DFT results

crystal; symmetry; method; result
TiRu₂SrO₆; P4/mmm, No. 123; CHGNet 0.3.0 (machine-learned potential); "unit cell volume (10 atoms) 117.5 Å³; volume per atom 11.75 Å³"
Al₂CoFe₄; R-3m, No. 166; r²SCAN; cell volume V (hexagonal axes, 21 atoms) 250.7 Å³
CoBiS; Pmn21; HSE06; "cell volume V 108.4 Å³; number of atoms in the cell 6"
Al₉Cu₂; P2₁/c, No. 14; r²SCAN; "cell volume 339.9 Å³; number of atoms in the cell 22; volume per atom 15.45 Å³"
Bi₂SrO₆; P-31m, No. 162; HSE06; "unit cell volume (Z = 1) 143.4 Å³; volume per atom 15.93 Å³"
NiBa₂P₃; P2₁/c, No. 14; r²SCAN; conventional cell volume (Z = 4) 578.9 Å³
WMoTa₃C₅; Imm2, No. 44; revPBE; "cell volume 220.3 Å³; number of formula units Z 2"
ScCdPS; R3m, No. 160; r²SCAN; "unit-cell volume (hexagonal axes) 308.3 Å³; number of formula units Z 3"